{"formula": "Cs3K3MnCl8", "sg": "R-3m", "xc": "r2SCAN+U+rVV10", "electron mass (in the ab plane) [m_e]": 0.51, "electron mass (along c) [m_e]": 0.55}
{"formula": "MnFeS2", "sg": "P-4m2, tetragonal", "xc": "r2SCAN+rVV10", "shear modulus [GPa]": 19.6, "Young's modulus [GPa]": 48.0, "Poisson ratio": 0.22, "density [g/cm³]": 3.83, "hydrostatic bulk modulus [GPa]": 23.7, "universal anisotropy index": 2.9}
{"formula": "Rb2PtAs2", "sg": "Cmcm, orthorhombic", "case": "n-type carriers", "xc": "r2SCAN+SOC", "remark": "The undoped crystal's own electrons and holes change the coefficient by 10 μV/K or more up to 10¹⁹ per cm³ at 600 K and up to 10²⁰ at 900 K, and the second set's often at heavier doping and lower temperature too. Those values hang on the gap, and on giving electrons and holes the same relaxation time. r2SCAN usually makes a gap too narrow", "Seebeck coefficient at 300 K (doping 1e+18 per cm³) [μV/K]": -633, "Seebeck coefficient at 300 K (doping 1e+19 per cm³) [μV/K]": -435, "Seebeck coefficient at 300 K (doping 1e+20 per cm³) [μV/K]": -241, "Seebeck coefficient at 300 K (doping 1e+21 per cm³) [μV/K]": -72}
{"formula": "Sc6Ru5Rh", "sg": "Immm, orthorhombic", "xc": "DFT-r2SCAN", "plasma frequency [eV]": 6.25, "rms Fermi velocity [×10⁵ m/s]": 6.49, "resistivity times mean free path [×10⁻¹⁶ Ω m²]": 8.85, "lowest plasma frequency [eV]": 5.82, "highest plasma frequency [eV]": 6.92, "resistivity times mean free path along best axis [×10⁻¹⁶ Ω m²]": 7.41}